Computed values

r2SCAN meta-GGA predicts that MnPt4Li3 [Pmmm] has a ρ of 12.86 g/cm3, a ⟨d<sub>NN</sub>⟩ of 2.636 Å, a lattice parameter along the a axis of 3.655 Å, a b lattice parameter of 3.915 Å, a c-axis lattice parameter of 7.727 Å and an average nearest-neighbor distance at the 12-coordinate Li site of 2.688 Å.
r2SCAN meta-GGA predicts that Rh3Pt5Zn4 [P4/mmm] has a ρ of 15.12 g/cm3, an energy above the lowest-energy combination of other phases of 23 meV/atom, a cohesive energy of 4.63 eV atom⁻¹ and an electronic density of states at the Fermi level N(E<sub>F</sub>) of 0.57 per eV per atom.
r2SCAN meta-GGA predicts that Nb2Ga [I4/mmm] has a ρ of 8.252 g/cm3, a ⟨d<sub>NN</sub>⟩ of 2.822 Å, a lattice parameter along the a axis of 3.438 Å, a c-axis lattice parameter of 8.700 Å and an average nearest-neighbor distance at the 10-coordinate Ga site of 2.841 Å.
r2SCAN+rVV10 gives hafnium silicon oxynitride glass (Hf<sub>0.72</sub>Si<sub>0.28</sub>O<sub>1.687</sub>N<sub>0.209</sub>) (remark: a learned potential made the glass) a mass density of 7.625 g/cm3, a Young's modulus of elasticity of 140.364 GPa, a mean cationic coordination number ⟨CN⟩ of 5.620, a mean bond length ⟨d⟩ of 2.021 Å and a formation energy of -3.256 eV atom⁻¹.
r2SCAN meta-GGA gives Sc7Ti22TaW3N33 [Cm] a ρ of 6.50 g/cm3.
r2SCAN meta-GGA predicts that Ba<sub>2</sub>MgCd<sub>4</sub>Al<sub>3</sub> intermetallic [P-4m2] has a ρ of 5.178 g/cm3, a ⟨d<sub>NN</sub>⟩ of 2.979 Å, a lattice parameter along the a axis of 4.714 Å, a c-axis lattice parameter of 11.97 Å and an average nearest-neighbor distance at the 4-coordinate Mg site of 2.868 Å.
r2SCAN meta-GGA gives Ca2V2O7 [P-1] a ρ of 3.38 g/cm3, an energy above the lowest-energy combination of other phases of -46 meV/atom and a cohesive energy of 6.05 eV atom⁻¹.
DFT (PBEsol) gives RuAg intermetallic [P4/mmm] a ρ of 11.60 g/cm3, a ⟨d<sub>NN</sub>⟩ of 2.621 Å, a lattice parameter along the a axis of 2.621 Å, a c-axis lattice parameter of 4.354 Å and an average nearest-neighbor distance at the 12-coordinate Ag site of 2.780 Å.
r2SCAN meta-GGA gives NaGeAs [R3m] a ρ of 4.029 g/cm3, a ⟨d<sub>NN</sub>⟩ of 2.698 Å, a lattice parameter along the a axis of 3.779 Å, a c-axis lattice parameter of 17.05 Å and an average nearest-neighbor distance at the 3-coordinate As site of 2.509 Å.
r2SCAN+rVV10 gives rhodium selenide (Rh<sub>2</sub>Se<sub>3</sub>) [Pbcn] a ρ of 8.11 g/cm3, an energy above the lowest-energy combination of other phases of -17 meV/atom, a cohesive energy of 4.47 eV atom⁻¹ and an electronic density of states at the Fermi level N(E<sub>F</sub>) of 0.06 per eV per atom.
r2SCAN+rVV10 gives Hf<sub>0.55</sub>Ti<sub>0.45</sub>O<sub>x</sub> glass (remark: a learned potential made the glass) a mass density of 7.104 g/cm3, a Young's modulus of elasticity of 129.618 GPa, a mean cationic coordination number ⟨CN⟩ of 6.010, a mean bond length ⟨d⟩ of 2.032 Å and a formation energy of -3.538 eV atom⁻¹.
r2SCAN+rVV10 gives lead bismuth telluride (Pb<sub>3</sub>Bi<sub>4</sub>Te<sub>6</sub>) [R-3m] a ρ of 8.20 g/cm3, an energy above the lowest-energy combination of other phases of 8 meV/atom, a cohesive energy of 2.96 eV atom⁻¹ and an electronic density of states at the Fermi level N(E<sub>F</sub>) of 0.02 per eV per atom.
r2SCAN+rVV10 predicts that C<sub>6</sub>H<sub>8</sub>CdI<sub>2</sub>N<sub>4</sub> [C2/c] has a ρ of 2.95 g/cm3.
r2SCAN+rVV10 predicts that Sn<sub>11</sub>AsS<sub>24</sub> [R-3] has a ρ of 4.33 g/cm3, an energy above the lowest-energy combination of other phases of 24 meV/atom and a cohesive energy of 3.66 eV atom⁻¹.
r2SCAN meta-GGA predicts that InGaN2 [P-4m2] has a ρ of 6.60 g/cm3, an energy above the lowest-energy combination of other phases of 57 meV/atom and a cohesive energy of 4.02 eV atom⁻¹.
r2SCAN meta-GGA predicts that Ni12Pt3Al [P4/mmm] has a ρ of 11.72 g/cm3, an energy above the lowest-energy combination of other phases of 39 meV/atom, a cohesive energy of 4.94 eV atom⁻¹ and an electronic density of states at the Fermi level N(E<sub>F</sub>) of 1.12 per eV per atom.
r2SCAN meta-GGA gives Ca<sub>3</sub>SbN [Pm-3m] a ρ of 3.73 g/cm3, an energy above the lowest-energy combination of other phases of -130 meV/atom and a cohesive energy of 4.02 eV atom⁻¹.
r2SCAN+rVV10 gives SnGeBi<sub>2</sub>S<sub>5</sub> [R3m] a ρ of 5.625 g/cm3, a ⟨d<sub>NN</sub>⟩ of 2.681 Å, a lattice parameter along the a axis of 3.926 Å, a c-axis lattice parameter of 51.05 Å and a S-site bond distance averaged over the first neighbor shell of 2.895 Å.
r2SCAN meta-GGA predicts that RbCd<sub>2</sub>MnO<sub>4</sub>(OH)<sub>4</sub> [P-1] has a ρ of 3.97 g/cm3, an energy above the lowest-energy combination of other phases of 47 meV/atom and a cohesive energy of 3.66 eV atom⁻¹.
optB86b-vdW gives Mn<sub>4</sub>CN [I-4m2] a ρ of 6.68 g/cm3, an energy above the lowest-energy combination of other phases of 141 meV/atom and an electronic density of states at the Fermi level N(E<sub>F</sub>) of 0.63 per eV per atom.
r2SCAN+rVV10 gives 1T-VS<sub>2</sub> a ρ of 3.62 g/cm3.
r2SCAN meta-GGA predicts that LaCu intermetallic [Pnma] (spin-unpolarized) has a ρ of 6.84 g/cm3, a cohesive energy of 4.08 eV atom⁻¹ and an electronic density of states at the Fermi level N(E<sub>F</sub>) of 0.603 per eV per atom.
r2SCAN+rVV10 predicts that Zn<sub>0.5</sub>Si<sub>0.3</sub>W<sub>0.2</sub>O<sub>1.7</sub> glass (remark: a learned potential made the glass) has a mass density of 4.73 g/cm3.
r2SCAN meta-GGA predicts that perovskite SrIrO<sub>3</sub> has a ρ of 8.85 g/cm3, an energy above the lowest-energy combination of other phases of 51 meV/atom, a cohesive energy of 5.28 eV atom⁻¹ and an electronic density of states at the Fermi level N(E<sub>F</sub>) of 0.40 per eV per atom.